* Ir$_3$CuGa$_4$ (space group I4/mmm, tetragonal): DFT (r2SCAN) number of 5d electrons per iridium atom in filled states 8.1, centre of gravity of the occupied Ir 5d states with respect to the Fermi energy -3.32 eV, number of 3d electrons per copper atom in filled states 9.7, centre of gravity of the occupied Cu 3d states with respect to the Fermi energy -3.63 eV, number of 4s electrons per gallium atom in filled states 1.0, centre of gravity of the occupied Ga 4s states with respect to the Fermi energy -8.28 eV
* CaAgSi (space group Imm2, orthorhombic): DFT (r2SCAN) number of 4d electrons per silver atom in filled states 9.8, centre of gravity of the occupied Ag 4d states with respect to the Fermi energy -5.73 eV, number of 3p electrons per silicon atom in filled states 3.7, centre of gravity of the occupied Si 3p states with respect to the Fermi energy -2.99 eV
* Ba$_2$AlMoO$_6$ (space group I4/mmm, tetragonal): r2SCAN+U number of 2p electrons per oxygen atom in filled states 5.1, centre of gravity of the occupied O 2p states with respect to the top of the valence band -3.50 eV
* BaSrLaBiO$_6$ (space group Pc, monoclinic): DFT (r2SCAN) number of 5p electrons per barium atom in filled states 5.9, centre of gravity of the occupied Ba 5p states with respect to the top of the valence band -10.26 eV, number of 5d electrons per lanthanum atom in filled states 1.2, centre of gravity of the occupied La 5d states with respect to the top of the valence band -1.72 eV, number of 4f electrons per lanthanum atom in filled states 0.2, centre of gravity of the occupied La 4f states with respect to the top of the valence band -1.01 eV
* PtCuSi (space group Pnma): DFT (r2SCAN) number of 5d electrons per platinum atom in filled states 9.0, centre of gravity of the occupied Pt 5d states with respect to the Fermi energy -4.78 eV, number of 3d electrons per copper atom in filled states 9.7, centre of gravity of the occupied Cu 3d states with respect to the Fermi energy -3.00 eV, number of 3p electrons per silicon atom in filled states 3.0, centre of gravity of the occupied Si 3p states with respect to the Fermi energy -4.76 eV
* Pt$_7$AlSi$_2$ (space group I4/mmm, tetragonal): DFT (r2SCAN) number of 5d electrons per platinum atom in filled states 9.0, centre of gravity of the occupied Pt 5d states with respect to the Fermi energy -3.83 eV, number of 3p electrons per aluminum atom in filled states 2.1, centre of gravity of the occupied Al 3p states with respect to the Fermi energy -4.80 eV, number of 3p electrons per silicon atom in filled states 2.8, centre of gravity of the occupied Si 3p states with respect to the Fermi energy -5.47 eV
* Nb$_4$GeB (space group P4/mcc, tetragonal): DFT (r2SCAN) number of 2p electrons per boron atom in filled states 2.5, centre of gravity of the occupied B 2p states with respect to the Fermi energy -3.16 eV
* Sc$_2$AuIn (space group Fm-3m, cubic): DFT (r2SCAN) number of 5p electrons per indium atom in filled states 2.9, centre of gravity of the occupied In 5p states with respect to the Fermi energy -2.40 eV
* La4InBiO (space group Cmcm): r2SCAN+rVV10 number of 5d electrons per lanthanum atom in filled states 1.9, centre of gravity of the occupied La 5d states with respect to the Fermi energy -1.91 eV, number of 4f electrons per lanthanum atom in filled states 0.1, centre of gravity of the occupied La 4f states with respect to the Fermi energy -2.08 eV, number of 5s electrons per indium atom in filled states 1.2, centre of gravity of the occupied In 5s states with respect to the Fermi energy -5.26 eV
* La2MgAg (space group P4/mmm): DFT (r2SCAN) number of 5d electrons per lanthanum atom in filled states 2.5, centre of gravity of the occupied La 5d states with respect to the Fermi energy -1.29 eV, number of 4f electrons per lanthanum atom in filled states 0.1, centre of gravity of the occupied La 4f states with respect to the Fermi energy -0.94 eV, number of 4d electrons per silver atom in filled states 9.7, centre of gravity of the occupied Ag 4d states with respect to the Fermi energy -4.99 eV
* CaBiO(CO$_3$)F (space group Pcca, orthorhombic): DFT (r2SCAN) number of 2p electrons per oxygen atom in filled states 4.9, centre of gravity of the occupied O 2p states with respect to the top of the valence band -3.06 eV, number of 2p electrons per fluorine atom in filled states 5.8, centre of gravity of the occupied F 2p states with respect to the top of the valence band -3.23 eV
* CsFeInF$_6$ (space group C2, monoclinic): r2SCAN+U number of 5p electrons per indium atom in filled states 0.5, centre of gravity of the occupied In 5p states with respect to the top of the valence band -5.95 eV, number of 2p electrons per fluorine atom in filled states 5.7, centre of gravity of the occupied F 2p states with respect to the top of the valence band -4.96 eV
* CrTiN$_2$ (space group R-3m, rhombohedral): DFT (r2SCAN) number of 3d electrons per chromium atom in filled states 4.4, centre of gravity of the occupied Cr 3d states with respect to the Fermi energy -3.48 eV, number of 3d electrons per titanium atom in filled states 2.4, centre of gravity of the occupied Ti 3d states with respect to the Fermi energy -4.30 eV, number of 2p electrons per nitrogen atom in filled states 4.2, centre of gravity of the occupied N 2p states with respect to the Fermi energy -5.53 eV
* C$_4$H$_4$KN$_3$O$_5$ (space group P2$_1$/c, monoclinic): r2SCAN+rVV10 number of 2p electrons per nitrogen atom in filled states 3.3, centre of gravity of the occupied N 2p states with respect to the top of the valence band -4.19 eV, number of 1s electrons per hydrogen atom in filled states 0.4, centre of gravity of the occupied H 1s states with respect to the top of the valence band -7.05 eV
* Lu$_2$FeTiO$_6$ (space group P-1, triclinic): r2SCAN+U number of 5d electrons per lutetium atom in filled states 1.2, centre of gravity of the occupied Lu 5d states with respect to the top of the valence band -4.59 eV, number of 4f electrons per lutetium atom in filled states 14, centre of gravity of the occupied Lu 4f states with respect to the top of the valence band -3.79 eV, number of 3d electrons per iron atom in filled states 6.2, centre of gravity of the occupied Fe 3d states with respect to the top of the valence band -3.41 eV
* Ba$_3$MnS$_5$ (space group I4/mcm, tetragonal): r2SCAN+rVV10 number of 5p electrons per barium atom in filled states 6.0, centre of gravity of the occupied Ba 5p states with respect to the top of the valence band -12.38 eV, number of 3d electrons per manganese atom in filled states 5.4, centre of gravity of the occupied Mn 3d states with respect to the top of the valence band -3.23 eV, number of 3p electrons per sulfur atom in filled states 5.1, centre of gravity of the occupied S 3p states with respect to the top of the valence band -2.21 eV